First-principles data

Compound, Space group, Method, Result
GaInSe2, P6_3mc, r2SCAN with independent particles and HSE06's gap, spread in the absorption edge across light polarizations 1.05 eV; ion-clamped dielectric constant within the independent-particle approximation (IPA) 7.59; theoretical maximum solar cell efficiency for a film 500 nm thick 26.0 %; linear absorption coefficient at a wavelength of 589 nm 1.98 per μm
AlInS2Se, Cmc2_1, r2SCAN+rVV10 with independent particles and HSE06's gap, spread in the absorption edge across light polarizations 0.19 eV; ion-clamped dielectric constant within the independent-particle approximation (IPA) 6.03; linear absorption coefficient at a wavelength of 589 nm 0.00 per μm